Within HSE06 hybrid DFT, RbOH [P4mm] is found to have a calculated minimum direct band gap of 5.65 eV. Within r2SCAN meta-GGA, Cu₂WO₆ [No. 136] is found to have a calculated minimum direct band gap of 0.68 eV. AgCuAl [P3m1] was studied in AM05, where its N(E) within ~0.2 eV of EF equals 0.302 states/eV per atom and its Fermi-surface average of vF equals 9.253 10⁵ m/s. TiMo₂ [No. 164] was studied in r2SCAN meta-GGA, where its C13 equals 169.7 GPa, its C33 equals 259.2 GPa, its C44 equals 82.57 GPa, its ħω_p (directional average) equals 5.969 eV, its unscreened plasma energy in the basal plane equals 5.888 eV and its ħω_p,c equals 6.126 eV. Within r2SCAN meta-GGA, CoCuAl3 [P3m1] is found to have a min. optical phonon freq. at Γ (imag. as negative) of 186.9 1/cm. Within r2SCAN meta-GGA, CaSc₂S₄ [No. 62] is found to have a calculated minimum direct band gap of 1.65 eV. alpha-SrSi₂(001) surface (film thickness 8.1 Å) was studied in r²SCAN+D4, where its E_surf equals 1.02 J/m^2. half-Heusler ZrNiBi was studied in DFT (PBEsol), where its phonon-limited resistivity along the most conductive direction at 300 K equals 50.42 μΩ cm, its resistivity anisotropy ρ_max/ρ_min equals 1.00, its phonon contribution to the electrical resistivity at 77 K (Ziman formula) equals 9.86 μΩ cm, its relative temperature coefficient of the electron-phonon resistivity, d(ln ρ)/dT, at 300 K equals 0.35 % per K, its Drude relaxation time at 300 K equals 5.6 fs and its ħω_p (PBEsol) equals 4.18 eV.